Computed values

Q: What does DFT (r2SCAN) give for a-Zr0.7La0.3O1.13N0.48 on top of ML MoS2 (remark: a learned potential made the glass; this method failed its lab check)?
A: The insulator density is 5.492 g/cm³ and the insulator's optical permittivity is 5.115.

Task: estimate the DFT (r2SCAN) result for a-LaO0.91N0.39 on top of GaN (remark: a learned potential made the glass).
Answer: insulator density 5.761 g/cm³ and insulator's optical permittivity 4.998